monoclinic BaFe4O7Tm (No. 4) by HSE (remark: 4f levels left out) → computed least direct gap 2.33 eV
triclinic C12H21ClN2O (No. 2) by HSE → computed least direct gap 5.08 eV, computed band gap with spin-orbit coupling 5.06 eV
tetragonal AlCuTe2 (No. 122) by HSE → computed least direct gap 2.26 eV [observed: band gap = 2.06 eV (approximate)]
YbOs3PtSb12 (R-3) by HSE → computed least direct gap 0.65 eV